Calculated properties

Task: estimate the r²SCAN result for the Mg-Pt-In compound Mg2Pt3In (space group P-3m1, No. 164).
Answer: interband ε2 (0.5 eV) 72, interband ε2 (0.75 eV) 20, interband ε2 (1 eV) 9.7, interband ε2 (1.25 eV) 8.3, interband ε2 (1.5 eV) 9.2 and interband ε2 (2 eV) 9.8

Task: estimate the r²SCAN result for thorium nickel silicide (ThNi2Si2) (space group I4/mmm, No. 139).
Answer: interband ε2 (3 eV) 9.4 and interband ε2 (5 eV) 13

Q: What does r²SCAN give for Sc3IrC4 (space group Immm)?
A: The interband ε2 (0.5 eV) is 8.2, the interband ε2 (0.75 eV) is 6.8, the interband ε2 (1 eV) is 8.7, the interband ε2 (1.25 eV) is 12, the interband ε2 (1.5 eV) is 11 and the interband ε2 (2 eV) is 10.

Q: What does r²SCAN give for La8Zn2Si (space group C2/m)?
A: The interband ε2 (0.5 eV) is 89, the interband ε2 (0.75 eV) is 68, the interband ε2 (1 eV) is 51, the interband ε2 (1.25 eV) is 43, the interband ε2 (1.5 eV) is 35 and the interband ε2 (2 eV) is 24.

Q: What does r²SCAN give for Ba2Au3Ga4Ge (space group P-4m2)?
A: The interband ε2 (3 eV) is 11 and the interband ε2 (5 eV) is 5.6.

Q: What does r²SCAN give for strontium nickel silver germanide (SrNiAgGe) (space group P4/nmm, No. 129)?
A: The interband ε2 (3 eV) is 5.4 and the interband ε2 (5 eV) is 4.7.

Q: What does r²SCAN give for Mg3Ga2Sn (space group P4/mmm)?
A: The interband ε2 (0.5 eV) is 53, the interband ε2 (0.75 eV) is 58, the interband ε2 (1 eV) is 22, the interband ε2 (1.25 eV) is 9.3, the interband ε2 (1.5 eV) is 4.9 and the interband ε2 (2 eV) is 18.

Q: What does r²SCAN give for the Ba-Pd-Cu-Al compound BaPdCuAl5 (space group Imm2, No. 44)?
A: The interband ε2 (0.5 eV) is 34, the interband ε2 (0.75 eV) is 34, the interband ε2 (1 eV) is 23, the interband ε2 (1.25 eV) is 28, the interband ε2 (1.5 eV) is 22 and the interband ε2 (2 eV) is 26.

Q: What does r²SCAN give for Ta3W (space group R-3m)?
A: The interband ε2 (3 eV) is 17 and the interband ε2 (5 eV) is 16.

Q: What does r²SCAN give for the Cu-In-Al compound Cu15InAl4 (space group P4/mmm, No. 123)?
A: The interband ε2 (3 eV) is 12 and the interband ε2 (5 eV) is 6.5.

Task: estimate the r²SCAN result for TiMoCr4 (space group F-43m).
Answer: interband ε2 (3 eV) 26 and interband ε2 (5 eV) 11

Task: estimate the r²SCAN result for calcium yttrium sulfide (Ca2Y3S6) (space group C2/m, No. 12).
Answer: interband ε2 (0.5 eV) 0.64, interband ε2 (0.75 eV) 0.18, interband ε2 (1 eV) 0.06, interband ε2 (1.25 eV) 0.03, interband ε2 (1.5 eV) 0.07 and interband ε2 (2 eV) 0.17

Q: What does r²SCAN give for YbPtZn (space group Pnma)?
A: The interband ε2 (0.5 eV) is 80, the interband ε2 (0.75 eV) is 76, the interband ε2 (1 eV) is 37, the interband ε2 (1.25 eV) is 26, the interband ε2 (1.5 eV) is 24 and the interband ε2 (2 eV) is 17.

Task: estimate the r²SCAN result for Y2RuAl3 (space group P63/mmc).
Answer: interband ε2 (0.5 eV) 38, interband ε2 (0.75 eV) 37, interband ε2 (1 eV) 45, interband ε2 (1.25 eV) 31, interband ε2 (1.5 eV) 24 and interband ε2 (2 eV) 21

Q: What does r²SCAN give for the Ta-Co compound TaCo5 (space group Cmmm, No. 65)?
A: The interband ε2 (3 eV) is 28 and the interband ε2 (5 eV) is 8.2.

Q: What does r²SCAN give for Ba2PdO2F2 (space group I4/mmm, No. 139)?
A: The interband ε2 (3 eV) is 2.0 and the interband ε2 (5 eV) is 1.6.

Task: estimate the r²SCAN result for nickel indium phosphide (Ni2InP) (space group Pmmn, No. 59).
Answer: interband ε2 (3 eV) 13 and interband ε2 (5 eV) 9.0

Task: estimate the r2SCAN+rVV10 result for NiPdTaTe3 (space group P21/m).
Answer: interband ε2 (3 eV) 13 and interband ε2 (5 eV) 8.7

Task: estimate the r²SCAN result for yttrium copper oxide (YCuO3) (space group P6_3cm, No. 185).
Answer: interband ε2 (3 eV) 2.5 and interband ε2 (5 eV) 1.8

Q: What does r²SCAN give for the Rh-Ag-Zn compound Rh2AgZn3 (space group P4/mmm, No. 123)?
A: The interband ε2 (3 eV) is 9.9 and the interband ε2 (5 eV) is 6.5.

Task: estimate the r²SCAN result for the Sc-Ag-Zn compound ScAg3Zn8 (space group P3m1, No. 156).
Answer: interband ε2 (3 eV) 17 and interband ε2 (5 eV) 4.9

Q: What does r²SCAN give for MgWNi6 (space group P4/mmm)?
A: The interband ε2 (0.5 eV) is 17, the interband ε2 (0.75 eV) is 55, the interband ε2 (1 eV) is 63, the interband ε2 (1.25 eV) is 48, the interband ε2 (1.5 eV) is 49 and the interband ε2 (2 eV) is 36.

Task: estimate the r²SCAN result for scandium aluminum nitride (Sc3AlN) (space group Cmmm, No. 65).
Answer: interband ε2 (3 eV) 14 and interband ε2 (5 eV) 8.5

Task: estimate the r²SCAN result for the Sr-Ca-Mg-Ni compound SrCaMg2Ni (space group P4/mmm, No. 123).
Answer: interband ε2 (3 eV) 8.1 and interband ε2 (5 eV) 2.9